formula & space group & theory & magnetization M [μ_B/atom] \\
\hline
FeV3Sb2(PO4)6 & P1 & r2SCAN+U & 0.08 \\
PuLi$_{2}$Cs$_{2}$S$_{4}$ & C2/m, no. 12 & r2SCAN+rVV10 & 0.44 \\